DFT results

With r²SCAN, we obtain for monoclinic Zr$_4$Sc$_5$N$_{10}$ (#12) a net moment per formula unit of 0.00 μB.
With HISS, we obtain for orthorhombic NpNaCO$_5$ (#31) a total magnetic moment of 2.0 μB per formula unit.
Calculations on orthorhombic RhLa$_3$O$_7$ (#63) with BLYP yield a magnetic moment per formula unit of 1.85 μB.
Calculations on Rh2RuTe6 (Pnma) with r2SCAN+rVV10 yield a total magnetic moment of 0.00 μB per formula unit.